Computed values

We ran r2SCAN meta-GGA on Al2AuSc (Cmcm, no. 63) and found that its lightness in the CIE L*a*b* color space is 78, its CIELAB a* is -1, its yellowness (b*) is 1 and its colour coordinate C* (CIELAB) is 1.

When Cu3GaNi2 (Cmcm, no. 63) is calculated with r2SCAN meta-GGA, the lightness in the CIE L*a*b* color space is 82, the CIELAB a* is 1, the yellowness (b*) is 4 and the colour coordinate C* (CIELAB) is 4.

When La3Pd4Sn4 (Immm) is calculated with r2SCAN meta-GGA, the lightness in the CIE L*a*b* color space is 77, the CIELAB a* is -2, the yellowness (b*) is 4 and the colour coordinate C* (CIELAB) is 5.

When CrGa2Nb6 (P-62m, no. 189) is calculated with r2SCAN meta-GGA, the lightness in the CIE L*a*b* color space is 79, the CIELAB a* is 1, the yellowness (b*) is 0.00 and the colour coordinate C* (CIELAB) is 1.